{"formula": "LaMg2", "sg": "#194", "case": "(0001) slab, terminated by a half layer of Mg over La", "xc": "r2SCAN", "electron work function [eV]": 2.83}
{"formula": "Ti3O3N2", "sg": "#63", "xc": "r2SCAN", "effective electron mass in the a direction [m0]": 0.50, "electron effective mass along c [m0]": 2.8, "electron effective mass along b [m0]": 3.7}
{"formula": "La7SbP5", "sg": "#63", "xc": "r²SCAN+rVV10", "calculated band gap [eV]": 0.00}
{"formula": "SrCaHgP2", "sg": "#36", "xc": "HSE06", "calculated Eg (direct) [eV]": 1.171}
{"formula": "Ga2VBr2Cl6", "sg": "P-3", "xc": "r²SCAN+U+rVV10", "energy above the hull (EAH) [meV atom⁻¹]": 41, "density [g/cc]": 2.71}
{"formula": "cubic Sc2O3", "sg": "Ia-3", "case": "interstitial H next to interstitial H", "xc": "HSE06", "binding energy Eb ((H_i–H_i)^2+ formed from H_i^+ + H_i^+, positive means attraction) [eV]": -0.21, "binding energy Eb ((H_i–H_i)^0 formed from H_i^- + H_i^+, positive means attraction) [eV]": 0.48, "binding energy Eb ((H_i–H_i)^2- formed from H_i^- + H_i^-, positive means attraction) [eV]": -0.11}
{"formula": "Ba8Ni6N7", "sg": "#15", "case": "(11-1) slab, terminated by a half layer of Ba over BaNi and N, from the bulk band edges", "xc": "HSE06", "CBM depth below vacuum [eV]": 2.04}
{"formula": "Al5As3S3", "sg": "#25", "case": "fluorine on the sulfur site, 1b site (0, 0.5, 0.81), under growth conditions most favorable to the defect", "xc": "r²SCAN with HSE06 band edges", "remark": "further charges may be stable", "defect formation energy with EF halfway between the VBM and CBM [eV]": 0.52}
{"formula": "SrCuAl2Si", "sg": "#107", "xc": "r2SCAN", "Sr 4d contribution to N(EF) in states per eV per Sr atom": 0.32, "Cu 3d contribution to N(EF) in states per eV per Cu atom": 0.063, "Al 3p contribution to N(EF) in states per eV per Al atom": 0.24, "Si 3p contribution to N(EF) in states per eV per Si atom": 0.14}
{"formula": "Tb2Co(SO4)2(TeO3)2", "sg": "#2", "xc": "r²SCAN+U", "n-type DOS effective mass [m0]": 11, "conduction band effective density of states Nc at 300 K [cm⁻³]": 9.3e+20, "separation between the lowest conduction band and the next one of the same spin [eV]": 0.32, "separation between the spin-up and spin-down conduction band minima [eV]": 0.37, "effective mass of a hole (m*h) [m0]": 12, "hole DOS mass mdh [m0]": 7.1}
{"formula": "Pb2(SO4)F2", "sg": "C2/c", "xc": "r2SCAN", "effective mass of electrons [m0]": 1.10}
{"formula": "C9H17NO3", "sg": "P-1", "xc": "r²SCAN+rVV10", "principal component of the electric field gradient at the nitrogen site [×10²¹ V/m²]": -6.30, "EFG asymmetry parameter η at the N site": 0.31, "magnitude of the N quadrupole coupling constant [MHz]": 3.11, "maximum nitrogen nuclear quadrupole resonance (NQR) frequency [MHz]": 2.57}
{"formula": "Sr2CAs2ClBr", "sg": "#8", "case": "-1.5% [010] uniaxial strain, lateral dimensions fixed", "xc": "PBEsol", "lowest optical phonon frequency at Γ (imaginary shown as negative) [cm⁻¹]": 33.46}
{"formula": "Ni4Rh4Zn", "sg": "#139", "xc": "r2SCAN", "principal component of the electric field gradient at the nickel site [×10²¹ V/m²]": -1.04, "EFG asymmetry parameter η at the Ni site": 0.01, "magnitude of the Ni quadrupole coupling constant [MHz]": 4.08, "maximum nickel nuclear quadrupole resonance (NQR) frequency [MHz]": 2.04, "principal component of the electric field gradient at the rhodium site [×10²¹ V/m²]": 1.98, "EFG asymmetry parameter η at the Rh site": 0.29}
{"formula": "Mn2Ni2SbAs", "sg": "#216", "xc": "r2SCAN", "formation enthalpy [eV per atom]": -0.38}
{"formula": "amorphous Zn50In31W19 oxide", "xc": "r²SCAN+rVV10", "remark": "a learned potential made the glass", "mean Born charge of In [e]": 3.39, "mean Born charge of O [e]": -2.04, "mean Born charge of W [e]": 5.25, "mean Born charge of Zn [e]": 2.19}